HSE predicts that Ba2RuMgN in P4/mmm has a conventional cell volume (Z = 1) of 130.8 Å³.

PET-OMat-S (machine-learned potential) predicts that Co<sub>4</sub>NiGe (cobalt nickel germanide) in P-6m2, no. 187 has a conventional cell volume of 68.47 Å³ and a number of formula units Z of 1.

PET-MAD-S 1.6 (machine-learned potential) gives hexagonal VSi<sub>2</sub> a conventional cell volume (9 atoms) of 111.3 Å³.

r²SCAN predicts that NbVWMo3 in P21/m has a conventional cell volume (12 atoms) of 187.6 Å³ and a volume per atom of 15.63 Å³.

GGA-PBEsol gives Li<sub>2</sub>HCl in R-3m, no. 166 a conventional cell volume (hexagonal axes, Z = 3) of 152.9 Å³.

r²SCAN predicts that CdNiIO6 in P-31c has a conventional cell volume of 214.0 Å³ and a number of formula units Z of 2.

SCAN+rVV10 predicts that Cu2B2S2TeSe in C2 has a conventional cell volume of 259.2 Å³ and a number of formula units Z of 2.

r²SCAN gives intermetallic Ta<sub>4</sub>IrCu<sub>3</sub> in Pmmm, no. 47 a conventional cell volume of 120.3 Å³, a number of atoms in the cell of 8 and a volume per atom of 15.04 Å³.

optB88-vdW gives LuGe (lutetium germanide) in Cmcm, no. 63 a conventional cell volume (Z = 4) of 172.6 Å³.

HSE predicts that Cu2HgSnTe4 in #121 has a conventional cell volume of 487.3 Å³, a number of atoms in the cell of 16 and a volume per atom of 30.46 Å³.

PET-OMAD-S (machine-learned potential) gives In<sub>3</sub>AlAs<sub>2</sub>Sb<sub>2</sub> in Cm, no. 8 a conventional cell volume of 479.0 Å³ and a number of atoms in the cell of 16.

r²SCAN predicts that TiW<sub>4</sub>Si<sub>3</sub>C<sub>8</sub> in P3m1, no. 156 has a conventional cell volume of 191.5 Å³, a number of formula units Z of 1 and a volume per atom of 11.97 Å³.

PET-OMat-S (machine-learned potential) predicts that HfZrN2 in I41/amd has a conventional cell volume of 190.3 Å³ and a number of atoms in the cell of 16.

r²SCAN predicts that BaCaZr<sub>2</sub>O<sub>6</sub> (barium calcium zirconium oxide) in Cmmm, no. 65 has a conventional cell volume of 282.9 Å³, a number of atoms in the cell of 20 and a volume per atom of 14.15 Å³.

PBE+D3 gives zinc-blende BP in F-43m a conventional cell volume (8 atoms) of 91.95 Å³ and a volume per atom of 11.49 Å³.

r²SCAN gives LiSm<sub>9</sub>Ir<sub>4</sub>O<sub>24</sub> (lithium samarium iridium oxide) in I4<sub>1</sub>, no. 80 a conventional cell volume of 1997 Å³ and a number of atoms in the cell of 152.